DFT results

Formula & Space group & Functional & Result \\
\hline
tetragonal Co2TiSc & P4/mmm & r2SCAN & Sc magnetic moment -0.27 μB; Ti magnetic moment -0.52 μB; Co magnetic moment 1.30 μB \\
orthorhombic MnNbSi & Pnma & r2SCAN & Nb magnetic moment -0.20 μB; Mn magnetic moment 2.39 μB; Si magnetic moment -0.05 μB \\
FrAmO2 & P63/mmc & r2SCAN & Am magnetic moment 5.50 μB; O magnetic moment -0.06 μB \\
cubic GaRhFe2 & F-43m & r2SCAN & Rh magnetic moment 0.42 μB; Ga magnetic moment -0.08 μB \\
rhombohedral ZnMg2Ba & R3m & r2SCAN & Ba magnetic moment 0.07 μB; Zn magnetic moment -0.04 μB \\
rhombohedral NpIn3Na4S8 & R-3m & r2SCAN & Np magnetic moment 3.65 μB \\
Am(SO4)2·4H2O & Fddd & r2SCAN+rVV10 & Am magnetic moment 4.74 μB \\